Computed values

RuRh3In4 (P4/mmm) | r2SCAN | convex hull distance ΔE_hull: 31 meV/atom | E_coh: 4.43 eV atom⁻¹ | Fermi-level density of states: 0.27 per eV per atom | Sommerfeld constant without mass enhancement: 5.04 mJ/(mol K²) | crystallographic density Dx: 10.99 g/cm³
Nb2WCN2 (Amm2, no. 38) | PBEsol+DMFT | Sommerfeld parameter γ: 3.192 mJ/(mol K²)
CaYNiS3 (Cmcm, no. 63) | r2SCAN | convex hull distance ΔE_hull: 83 meV/atom | E_coh: 5.12 eV atom⁻¹ | Fermi-level density of states: 0.33 per eV per atom | Sommerfeld constant without mass enhancement: 4.68 mJ/(mol K²) | crystallographic density Dx: 3.85 g/cm³
CaAl2Si6O16 (P1) | r2SCAN, quasi-harmonic to first order, at constant pressure, with the electrons' part, if any | r2SCAN-calculated heat capacity Cp at 300 K: 385 J/(mol K)
CaRu2GeSi (I4mm, no. 107) | r2SCAN | convex hull distance ΔE_hull: 0.0 meV/atom | E_coh: 5.32 eV atom⁻¹ | Fermi-level density of states: 0.33 per eV per atom | Sommerfeld constant without mass enhancement: 3.90 mJ/(mol K²) | crystallographic density Dx: 6.54 g/cm³
Al2Se2S (C2/m, no. 12) | r2SCAN+rVV10 | Cv(50 K): 28.5 J/(mol K) | Cv(100 K): 63.0 J/(mol K) | Cv(200 K): 98.0 J/(mol K) | Cv(298 K): 111.0 J/(mol K) | Cv(600 K): 121.0 J/(mol K) | Cv(1000 K): 123.5 J/(mol K)
NaPdTl2F6 (I4/mmm) | PBEsol+DMFT | Sommerfeld parameter γ: 8.09 mJ/(mol K²)
Ti3Sn (Pmmn, no. 59) | r2SCAN | convex hull distance ΔE_hull: 24 meV/atom | Fermi-level density of states: 0.55 per eV per atom | Sommerfeld constant without mass enhancement: 5.16 mJ/(mol K²) | crystallographic density Dx: 6.02 g/cm³ | spin-orbit-corrected formation energy per atom: -0.319 eV atom⁻¹; vs expt.: Ti3Sn (P63/mmc): density = 6 g/cm³
Hf2ZrC3 (Pnma) | r2SCAN | convex hull distance ΔE_hull: 4 meV/atom | E_coh: 7.93 eV atom⁻¹ | Fermi-level density of states: 0.12 per eV per atom | Sommerfeld constant without mass enhancement: 1.62 mJ/(mol K²) | crystallographic density Dx: 10.56 g/cm³ | spin-orbit-corrected formation energy per atom: -1.054 eV atom⁻¹
CrPS4 (C2/m, no. 12) | r2SCAN+rVV10 | Cv(50 K): 21.6 J/(mol K) | Cv(100 K): 59.4 J/(mol K) | Cv(200 K): 105.6 J/(mol K) | Cv(298 K): 125.4 J/(mol K) | Cv(600 K): 142.8 J/(mol K) | Cv(1000 K): 147.0 J/(mol K)
CrAl (Cmcm) | PBEsol+DMFT | Sommerfeld parameter γ: 12.124 mJ/(mol K²)
MgPdPtCu (Pmmm, no. 47) | r2SCAN | convex hull distance ΔE_hull: 13 meV/atom | E_coh: 4.37 eV atom⁻¹ | Fermi-level density of states: 0.36 per eV per atom | Sommerfeld constant without mass enhancement: 3.40 mJ/(mol K²) | crystallographic density Dx: 11.31 g/cm³ | spin-orbit-corrected formation energy per atom: -0.504 eV atom⁻¹
YCo3 (Pmmn, no. 59) | r2SCAN | convex hull distance ΔE_hull: 58 meV/atom | E_coh: 4.65 eV atom⁻¹ | Fermi-level density of states: 0.50 per eV per atom | Sommerfeld constant without mass enhancement: 4.76 mJ/(mol K²) | crystallographic density Dx: 6.73 g/cm³
TaCo4B2 (Cmmm, no. 65) | r2SCAN | convex hull distance ΔE_hull: 91 meV/atom | E_coh: 5.87 eV atom⁻¹ | Fermi-level density of states: 0.51 per eV per atom | Sommerfeld constant without mass enhancement: 8.40 mJ/(mol K²) | crystallographic density Dx: 10.54 g/cm³ | spin-orbit-corrected formation energy per atom: -0.267 eV atom⁻¹
Zr3Ru5Si2 (P4/mbm, no. 127) | r2SCAN | convex hull distance ΔE_hull: 0.0 meV/atom | E_coh: 6.59 eV atom⁻¹ | Fermi-level density of states: 0.19 per eV per atom | Sommerfeld constant without mass enhancement: 4.4 mJ/(mol K²) | crystallographic density Dx: 8.79 g/cm³
RhPt3 (I4/mmm, no. 139) | r2SCAN | convex hull distance ΔE_hull: 0.0 meV/atom | E_coh: 5.65 eV atom⁻¹ | Fermi-level density of states: 1.27 per eV per atom | Sommerfeld constant without mass enhancement: 12.00 mJ/(mol K²) | crystallographic density Dx: 19.07 g/cm³ | spin-orbit-corrected formation energy per atom: -0.028 eV atom⁻¹